triclinic As4Se7 (P-1) by rVV10 → unit-cell volume 606.6 Å³, number of formula units Z 2, volume per atom 27.57 Å³
triclinic Au6GaSi (P-1) by r²SCAN → unit-cell volume 146.2 Å³, number of formula units Z 1
wolframite-type ScNbO4 (P2/c) by r²SCAN → unit-cell volume 140.2 Å³, number of formula units Z 2, volume per atom 11.69 Å³
diamond (C) by PBE → unit-cell volume 45.43 Å³, number of atoms in the cell 8
Ca4H3F5 (Pm) by N12 → unit-cell volume (12 atoms) 141.0 Å³
monoclinic K6H4ClF (C2/m) by HSE06 → unit-cell volume (Z = 2) 573.7 Å³, volume per atom 23.90 Å³
tetragonal La2MgPt3P4 (P-4m2) by r²SCAN → unit-cell volume 185.3 Å³, number of formula units Z 1
cuprite (Cu2O) by HSE06+D3 → unit-cell volume (6 atoms) 75.48 Å³
c-In2O3 by r²SCAN → unit-cell volume (Z = 16) 1048 Å³
monoclinic BaCaTaN3 (P2_1/c) by r²SCAN → unit-cell volume 430.1 Å³, number of formula units Z 4, volume per atom 17.92 Å³
monoclinic ScAg3As2O8 (C2/m) by r²SCAN → unit-cell volume (28 atoms) 373.8 Å³, volume per atom 13.35 Å³
rhombohedral Si7Ge (R3) by PBE → unit-cell volume (hexagonal axes) 453.3 Å³, number of formula units Z 3